Computed values

1. orthorhombic Ni9SiB2 (space group Pnma): DFT (r2SCAN) unit cell volume 468.0 Å³, number of atoms in the cell 48
2. SnSiGe2 (space group P-4m2): hybrid DFT (HSE06) conventional cell volume (4 atoms) 99.21 Å³
3. Sn3SSe2 (space group P-3m1): DFT-PBEsol unit cell volume (Z = 1) 135.3 Å³, volume per atom 22.55 Å³
4. rhombohedral MgZrN2 (space group R-3m): WC unit cell volume (hexagonal axes, Z = 3) 137.7 Å³
5. tetragonal Sc3IrRuTl (space group I4/mmm): hybrid DFT (HSE06) unit cell volume 445.6 Å³, number of formula units Z 4
6. monoclinic ordered K0.75Na0.25CuS (space group C2/m): PET-MAD-S 1.6+D3(BJ) (machine-learned potential) volume of the conventional unit cell 482.3 Å³, number of atoms in the cell 24
7. orthorhombic Rb2CuCl2F2 (space group Immm): DFT (r2SCAN) cell volume (14 atoms) 305.1 Å³, volume per atom 21.79 Å³
8. triclinic Ag2LiAsTeSe3 (space group P1): hybrid DFT (HSE06) volume of the conventional unit cell (Z = 1) 212.4 Å³, volume per atom 26.55 Å³
9. rhombohedral discandium carbide (space group R-3m): DFT (r2SCAN) volume of the unit cell (hexagonal axes) 159.5 Å³, number of atoms in the cell 9
10. monoclinic ordered BeSiAs0.5P1.5 (space group C2): r²SCAN+rVV10 volume of the unit cell 273.9 Å³, number of atoms in the cell 16, volume per atom 17.12 Å³
11. trigonal Ru2Pt (space group P-3m1): DFT-PBE volume of the unit cell 43.28 Å³, number of formula units Z 1
12. Ta2Sn (space group P63/mmc): DFT (r2SCAN) volume of the unit cell (Z = 2) 113.2 Å³, volume per atom 18.86 Å³
13. ScPt6Zn (space group P4/mmm): DFT (r2SCAN) unit cell volume 121.9 Å³, number of atoms in the cell 8
14. tetragonal Al3P2As (space group I-4m2): DFT-PBE cell volume (Z = 2) 261.3 Å³
15. ε-Hf3N2: SevenNet-l3i5 (machine-learned potential) unit-cell volume (hexagonal axes) 209.8 Å³, number of atoms in the cell 15
16. tetragonal lithium calcium germanate (space group I-42m): rigid-ion Morse (force field) unit cell volume (Z = 2) 176.6 Å³
17. orthorhombic KAg2SI (space group Fmm2): r²SCAN+rVV10 cell volume (Z = 8) 1085 Å³, volume per atom 27.13 Å³
18. Ge2Si5C5 (space group Cm): MACE-MPA-0 (machine-learned potential) (remark: doubtful: it relaxed to a cell whose proportions differ from the given one's by over 8%) unit cell volume (Z = 2) 303.8 Å³, volume per atom 12.66 Å³
19. B2 FeCo (space group Pm-3m): DFT-PBEsol unit cell volume (2 atoms) 22.03 Å³, volume per atom 11.01 Å³
20. orthorhombic Zn4N2Se (space group Cmcm): DFT-PBEsol unit-cell volume 359.6 Å³, number of atoms in the cell 28
21. monoclinic Ag2HgSiTe2Se2 (space group Pc): DFT (LDA) unit cell volume (Z = 2) 432.4 Å³
22. alpha-calcium silicon nitride: DFT-PBE volume of the conventional unit cell 789.1 Å³, number of formula units Z 16
23. trigonal ordered MgS0.25Se0.25Te0.5 (space group P3m1): OFR2 unit cell volume (8 atoms) 225.1 Å³
24. Li4PrZnSb3 (space group R3m): r²SCAN+rVV10 unit cell volume (hexagonal axes) 609.9 Å³, number of atoms in the cell 27, volume per atom 22.59 Å³